We ran r²SCAN + spin-orbit coupling on RaZrO3 [Pm-3m] and found that its conduction spin splitting coefficient α is 0.00 eV Å.
We ran r²SCAN + spin-orbit coupling on strontium aluminum niobate [Fm-3m] and found that its conduction spin splitting coefficient α is 0.00 eV Å.